Computed values

According to r²SCAN+rVV10, C16H20O in P2_1 has a Pugh ratio (K/G) of 2.45, a longitudinal speed of sound of 3.75 km/s, a shear sound velocity of 1.93 km/s, an average speed of sound of 2.16 km/s, a Debye characteristic temperature of 314 K and a glass limit of κ_lat of 1.0 W m⁻¹ K⁻¹.
According to r²SCAN, ScFe4B2 in Cmmm has an interband ε2 at 0.5 eV of 69, an interband ε2 at 0.75 eV of 71, an interband ε2 at 1 eV of 44, an interband ε2 at 1.25 eV of 31, an interband ε2 at 1.5 eV of 25 and an interband ε2 at 2 eV of 18.
At the r²SCAN level, V2Ir5Pd in Amm2 shows a R at λ = 450 nm of 70 %, a R at λ = 550 nm of 67 %, a R at λ = 633 nm of 65 % and a R at λ = 650 nm of 65 %.
According to r²SCAN, YbCuPb in P6_3/mmc has an average net Bader charge per Yb atom of 1.38 e, an average net Bader charge per Cu atom of -0.45 e and an average net Bader charge per Pb atom of -0.93 e.
According to HSE12s, BaAu2Sn2 in I4/mmm (in the BaAu2Ga2 lattice) has a lowest zone-center optical phonon frequency (negative if imaginary) of 51.31 1/cm.
According to HSE, the (310) BaC4O4 surface in I4/mcm (outermost layer O (out of CO2), subsurface a half-occupied layer of Ba, CO (out of CO2) and C, from the bulk band edges) has a surface ionization potential of 5.89 eV.
At the r²SCAN level, the (01-12) PbTiS2 surface in R-3m shows a work function φ of 4.58 eV.
At the r²SCAN level, Ca2AuIn8 in P4/mmm shows a ΔHf of -0.37 eV per atom.
According to r²SCAN, Y3Mg3CuAuAl in P-6 has an average QTAIM atomic volume of Y of 18.0 Å3, an average QTAIM atomic volume of Mg of 8.9 Å3, an average QTAIM atomic volume of Cu of 41.0 Å3, an average QTAIM atomic volume of Au of 40.6 Å3 and an average QTAIM atomic volume of Al of 41.5 Å3.
According to r²SCAN+rVV10, NaLiPuCl6 in P-31c has a shear modulus G of 10.8 GPa, a Young's modulus (Y) of 27.8 GPa, a Poisson's ratio ν of 0.29, a ρ_calc of 3.58 g/cm^3, a modulus of hydrostatic compression of 22.1 GPa and a universal elastic anisotropy (AU) of 0.31.
At the r²SCAN+rVV10 level, the (100) La2PS surface in P4/mmm (outermost layer a half-occupied layer of LaP, subsurface LaS) shows a direction-averaged surface stress (tensile positive) of 0.7 N/m.
At the r²SCAN level, Ca2CuZn3Al4 in P-4m2 shows an average QTAIM atomic volume of Ca of 14.4 Å3, an average QTAIM atomic volume of Cu of 22.4 Å3, an average QTAIM atomic volume of Zn of 25.8 Å3 and an average QTAIM atomic volume of Al of 15.0 Å3.
According to r²SCAN, CaLaPt2Ga2 in P-3m1 has a calculated band gap Eg of 0.00 eV.
At the GGA-PBEsol level, Nb2Ni3Co in R-3m (at 10 GPa) shows a calculated band gap Eg of 0.00 eV.
At the r²SCAN+rVV10 level, Rb3TlAt4 in R-3m shows a shear modulus G of 6 GPa and a Young's modulus (Y) of 15 GPa.
At the r²SCAN level, Rb2AuBr in R-3m shows a lowest zone-center optical phonon frequency (negative if imaginary) of 49.04 1/cm.